Calculated properties

r2SCAN meta-GGA predicts that UReB4 in Cmmm has a U 6d PDOS per atom integrated over occupied states of 2.7, a centroid of the occupied U 6d PDOS (EF = 0) of -4.65 eV, a U 5f PDOS per atom integrated over occupied states of 2.8, a centroid of the occupied U 5f PDOS (EF = 0) of -1.23 eV, a Re 5d PDOS per atom integrated over occupied states of 5.6 and a centroid of the occupied Re 5d PDOS (EF = 0) of -3.54 eV.

r2SCAN meta-GGA gives TiPd4 in I4/m a Ti 3d PDOS per atom integrated over occupied states of 2.6, a centroid of the occupied Ti 3d PDOS (EF = 0) of -2.42 eV, a Pd 4d PDOS per atom integrated over occupied states of 9.3 and a centroid of the occupied Pd 4d PDOS (EF = 0) of -3.08 eV.